DFT results

Ru₅ZnSi₄ (R3̄m, no. 166) was studied in r2SCAN, where its volume of the unit cell (hexagonal axes, Z = 3) equals 374.4 Å³.
Sn2GaO (R3m) was studied in vdW-DF3-opt1, where its cell volume V (hexagonal axes, 12 atoms) equals 242.4 Å³.
Cd₃S₂Te (Cm, no. 8) was studied in Stillinger-Weber (force field), where its cell volume V equals 662.9 Å³, its number of atoms in the cell equals 24 and its volume per atom equals 27.62 Å³.
SiC (Cm, no. 8) was studied in MACE-MPA-0 (machine-learned potential), where its unit-cell volume (16 atoms) equals 174.8 Å³.